At the r²SCAN level, CaZn3Si2 (C2/m) shows a main component V_zz of the EFG tensor at Ca of -0.55 ×10²¹ V/m², a Ca-site field-gradient asymmetry parameter of 0.70, a Ca quadrupolar coupling magnitude of 0.544 MHz and a highest ν_NQR(Ca) of 0.111 MHz.
According to r²SCAN, ScRhPtGa (I-4m2, #119) has a main component V_zz of the EFG tensor at Ga of -0.37 ×10²¹ V/m², a Ga-site field-gradient asymmetry parameter of 0.00, a Ga quadrupolar coupling magnitude of 1.54 MHz and a highest ν_NQR(Ga) of 0.770 MHz.